Calculated properties

La2Y2Rh3 (I213) | r2SCAN | magnetic moment 0.00 μB/atom